First-principles data

DFT (r2SCAN) run on monoclinic Au₂Ca₂La (space group P2₁/m, No. 11) finished: energy above the convex hull = 65 meV atom⁻¹, cohesive energy = 3.67 eV/atom, density of states at the Fermi level = 0.71 per eV per atom, band value of the electronic specific heat coefficient = 8.35 mJ/(mol K²), crystallographic density Dx = 6.78 g cm⁻³, energy of formation including the spin-orbit interaction = -0.701 eV/atom
DFT (r2SCAN) run on orthorhombic Ir₅MnTi₆ (space group Cmmm, No. 65) finished: energy above the convex hull = 43 meV atom⁻¹, cohesive energy = 6.40 eV/atom, density of states at the Fermi level = 0.73 per eV per atom, band value of the electronic specific heat coefficient = 20.5 mJ/(mol K²), crystallographic density Dx = 12.36 g cm⁻³, energy of formation including the spin-orbit interaction = -0.819 eV/atom
DFT (r2SCAN) run on CuNi4InSe8 (space group F-43m) finished: energy above the convex hull = 51 meV atom⁻¹, cohesive energy = 3.59 eV/atom, density of states at the Fermi level = 0.36 per eV per atom, band value of the electronic specific heat coefficient = 11.8 mJ/(mol K²), crystallographic density Dx = 6.23 g cm⁻³
PBEsol+DMFT run on monoclinic IrMn₅ (space group C2/m, No. 12) (remark: not the ground state) finished: γ = 42.168 mJ/(mol K²)
PBEsol+DMFT run on hexagonal Hf₅S₆Ti (space group P6̄2m, No. 189), (0001) biaxial strain, ε = +1% finished: γ = 1.98 mJ/(mol K²)
DFT (r2SCAN) run on ZrSnTe (space group P4/nmm) finished: entropy of lattice vibrations at 50 K = 12.0 J/(mol K), entropy of lattice vibrations at 100 K = 41.1 J/(mol K), entropy of lattice vibrations at 200 K = 84.9 J/(mol K), entropy of lattice vibrations at 298 K = 113.1 J/(mol K), entropy of lattice vibrations at 600 K = 164.4 J/(mol K), entropy of lattice vibrations at 1000 K = 202.2 J/(mol K)
DFT (r2SCAN) run on VMnIr2 (space group P4/mmm) finished: energy above the convex hull = 40 meV atom⁻¹, cohesive energy = 6.04 eV/atom, density of states at the Fermi level = 0.79 per eV per atom, band value of the electronic specific heat coefficient = 7.48 mJ/(mol K²), crystallographic density Dx = 14.99 g cm⁻³, energy of formation including the spin-orbit interaction = -0.499 eV/atom
r²SCAN+rVV10 run on Ba2TiSe4 (space group P21/m) finished: Cv (T = 50 K) = 85.4 J/(mol K), Cv (T = 100 K) = 129.5 J/(mol K), Cv (T = 200 K) = 157.5 J/(mol K), Cv (T = 298 K) = 165.9 J/(mol K), Cv (T = 600 K) = 172.2 J/(mol K), Cv (T = 1000 K) = 173.6 J/(mol K)
PBEsol+DMFT run on tetragonal Al₄Co (space group I4/mmm, No. 139), under +2.25% shear between [110] and [001] finished: γ = 5.865 mJ/(mol K²)
DFT (r2SCAN) run on tetragonal MgRh₉V₂ (space group P4/mmm, No. 123) finished: energy above the convex hull = 10 meV atom⁻¹, cohesive energy = 5.36 eV/atom, density of states at the Fermi level = 0.81 per eV per atom, band value of the electronic specific heat coefficient = 22.9 mJ/(mol K²), crystallographic density Dx = 10.62 g cm⁻³
PBEsol+DMFT run on tetragonal CNVZr (space group I4₁md, No. 109) finished: γ = 8.232 mJ/(mol K²)
r²SCAN+rVV10 run on La8PtP3Te4 (space group R-3m) finished: energy above the convex hull = 32 meV atom⁻¹, cohesive energy = 5.58 eV/atom, density of states at the Fermi level = 0.43 per eV per atom, band value of the electronic specific heat coefficient = 16.3 mJ/(mol K²), crystallographic density Dx = 6.46 g cm⁻³, energy of formation including the spin-orbit interaction = -1.784 eV/atom
r²SCAN, harmonic run on tetragonal ordered GeTe₀.₄S₁.₆ (space group I4̄, No. 82) finished: band-edge frequency ratio f_upper/f_lower of the first phononic bandgap calculated with r2SCAN (1 if no gap exists) = 1.13, ZPVE (r²SCAN) = 38.7 meV atom⁻¹, vibrational contribution to the entropy at 298 K using the r²SCAN functional = 96.3 J/(mol K)
DFT (r2SCAN) run on cubic MnNbRhRu (space group F4̄3m, No. 216) finished: energy above the convex hull = 0.0 meV atom⁻¹, cohesive energy = 5.78 eV/atom, density of states at the Fermi level = 0.20 per eV per atom, band value of the electronic specific heat coefficient = 1.88 mJ/(mol K²), crystallographic density Dx = 9.78 g cm⁻³
DFT (r2SCAN) run on hexagonal OSb₂Sr₂Zn₂ (space group P6₃/mmc, No. 194) finished: Cv (T = 50 K) = 65.8 J/(mol K), Cv (T = 100 K) = 121.1 J/(mol K), Cv (T = 200 K) = 155.4 J/(mol K), Cv (T = 298 K) = 165.2 J/(mol K), Cv (T = 600 K) = 172.2 J/(mol K), Cv (T = 1000 K) = 173.6 J/(mol K)
PBEsol+DMFT run on tetragonal Ni₂Si₂Zr (space group I4/mmm, No. 139) finished: γ = 6.380 mJ/(mol K²)
DFT (r2SCAN) run on rhombohedral Mg₂Ni₉Y (space group R3̄m, No. 166) finished: Cv (T = 50 K) = 54 J/(mol K), Cv (T = 100 K) = 163 J/(mol K), Cv (T = 200 K) = 251 J/(mol K), Cv (T = 298 K) = 276 J/(mol K), Cv (T = 600 K) = 293 J/(mol K), Cv (T = 1000 K) = 298 J/(mol K)
r²SCAN+rVV10 run on trigonal AgCl₉Hg₂Rb₃ (space group P3̄m1, No. 164) finished: energy above the convex hull = 38 meV atom⁻¹, cohesive energy = 2.66 eV/atom, density of states at the Fermi level = 0.27 per eV per atom, band value of the electronic specific heat coefficient = 9.6 mJ/(mol K²), crystallographic density Dx = 4.32 g cm⁻³, energy of formation including the spin-orbit interaction = -1.398 eV/atom
DFT (r2SCAN) run on cubic AgGaLaMg (space group F4̄3m, No. 216) finished: energy above the convex hull = 64 meV atom⁻¹, cohesive energy = 3.25 eV/atom, density of states at the Fermi level = 0.41 per eV per atom, band value of the electronic specific heat coefficient = 3.84 mJ/(mol K²), crystallographic density Dx = 6.15 g cm⁻³
PBEsol+DMFT run on Y2FeGa6, (111) film, about 15 Å thick (on the ordered crystal's own axes) finished: γ = 30.969 mJ/(mol K²)
r²SCAN, harmonic run on orthorhombic Ge₂Ni₃ (space group Pmmn, No. 59) finished: band-edge frequency ratio f_upper/f_lower of the first phononic bandgap calculated with r2SCAN (1 if no gap exists) = 1, ZPVE (r²SCAN) = 33.2 meV atom⁻¹, vibrational contribution to the entropy at 298 K using the r²SCAN functional = 159.5 J/(mol K)
DFT (r2SCAN) run on monoclinic O₂Pb₂SeSr (space group P2₁/m, No. 11) finished: entropy of lattice vibrations at 50 K = 42.6 J/(mol K), entropy of lattice vibrations at 100 K = 96.0 J/(mol K), entropy of lattice vibrations at 200 K = 172.2 J/(mol K), entropy of lattice vibrations at 298 K = 223.8 J/(mol K), entropy of lattice vibrations at 600 K = 322.8 J/(mol K), entropy of lattice vibrations at 1000 K = 398.4 J/(mol K)
DFT (r2SCAN) run on tetragonal IrLa₂Rh₃Si₄ (space group P4̄m2, No. 115) finished: energy above the convex hull = 47 meV atom⁻¹, cohesive energy = 6.08 eV/atom, density of states at the Fermi level = 0.64 per eV per atom, band value of the electronic specific heat coefficient = 15.0 mJ/(mol K²), crystallographic density Dx = 8.43 g cm⁻³, energy of formation including the spin-orbit interaction = -1.081 eV/atom
PBEsol+DMFT run on Co2Au2InSb (space group P-6m2) finished: γ = 24.276 mJ/(mol K²)